DFT results

compound & symmetry & system & method & result \\
\hline
(100) tetragonal magnesium beryllium tin arsenide MgBeSn$_{2}$As$_{4}$ surface & I$\bar{4}$, tetragonal & 5.8 Å film & HISS & surface ionization energy 5.22 eV \\
rhombohedral magnesium cadmium telluride MgCd$_{4}$Te$_{5}$ & R3m, rhombohedral & - & HSE06 + SOC & undoped Seebeck coefficient at 900 K -603 uV/K \\
tetragonal Yb$_{3}$SbI$_{2}$Br & P4/mmm, tetragonal & - & r²SCAN+rVV10 & calculated VBM–CBM gap 0.00 eV \\
orthorhombic niobium chromium silicide NbCr$_{11}$Si$_{24}$ & F222, orthorhombic & - & r²SCANh & E$_{form}$ -0.14 eV per atom \\